Experimentally, CaZrO3 (perovskite, Pnma) has a static permittivity of 28 (ceramic). We ran r2SCAN meta-GGA on CaZrO3 (space group R-3) and found that its total (electronic + ionic) dielectric constant is 14.2.